Computed values

crystal	symmetry	case	method	remark	result
AlAu8(101) surface	I4/mmm	14.4 Å thick film	PBEsol	-	work function 5.1 eV
AlFeSi	Fddd	-	r2SCAN+DMFT at 600 K with a fixed double counting, paramagnetic	-	paramagnet's gap by DMFT 0.0 eV; largest instantaneous local moment along one axis by DMFT 1.65 μB; paramagnet's largest lasting local moment along one axis by DMFT 0.51 μB
FeLi3N2	Ibam	-	HSE06	-	formation energy -0.5 eV per atom
Cd(C4H3N2Cl)2(SCN)2	P-1	-	r2SCAN+rVV10	-	shear modulus 6.9 GPa; Young's modulus 17.6 GPa; Poisson ratio 0.28; density 1.97 g/cm³; hydrostatic bulk modulus 12.3 GPa; universal anisotropy index 3.1
BaTiO3(11-20) (R3m) on top of AgCuS(010) (Cmcm)	-	-	r2SCAN+rVV10	-	work of separation 0.90 J/m²; shortest distance across 2.23 Å; interface dipole -0.98 eV
Nb2Sr4O9	P6_3/m	p-type carriers	HSE06 with spin–orbit coupling	-	highest power factor over relaxation time (300 K) 13 ×10¹⁰ W/(m K² s); highest power factor over relaxation time (600 K) 13 ×10¹⁰ W/(m K² s); highest power factor over relaxation time (900 K) 13 ×10¹⁰ W/(m K² s)
C16H12FeN6S4	P2_1/c	-	r2SCAN+rVV10	-	magnetic moment 0.1 μB per atom
V2MnAg2Se6	C2/m	-	r²SCAN	-	log moment slope with log volume 0.07; hydrostatic bulk modulus 17.5 GPa
Ba3Fe2PtO9	P-3m1	-	r2SCAN+U	-	states at Fermi level with spin-orbit coupling 0.23 per eV per atom
ordered Hg0.25Zn0.75S0.5Se0.5	Pm	uniaxially strained by +3% along [100]	Stillinger-Weber (force field)	-	lowest optical phonon at the zone centre (negative if imaginary) 66.90 cm⁻¹
Ti7BeB8C2	P-3m1	-	r²SCAN	-	formation energy -1.0 eV per atom
VTiO4	C2/m	at T = 600 K	r2SCAN+U	-	frequency below which heat is carried (50%) 82 cm-1; frequency below which heat is carried (90%) 378 cm-1
AgPt3B	C2/m	-	r²SCAN	-	absorption of a small sphere in water (400 to 700 nm) 22 μm²/μm³; absorption of a small sphere in water (700 to 1350 nm) 4.6 μm²/μm³
W3Eu2O12	C2/c	-	HSE06+D3	D3 may have made this false	magnetic moment 0.7 μB per atom
Bi3Ni2Fe2Zr4Sb	C2	-	r²SCAN	-	lowest optical phonon at the zone centre (negative if imaginary) 73.43 cm⁻¹
BiAg3O4	P-43n	-	r²SCAN	-	density of states within about 0.4 eV of the Fermi level 0.445 states/eV per atom; shear modulus (Hill average) 11.12 GPa; Young's modulus (Hill average) 32.35 GPa; Poisson's ratio (Hill average) 0.454; longitudinal speed of sound in a polycrystal 3.923 km/s; transverse speed of sound in a polycrystal 1.139 km/s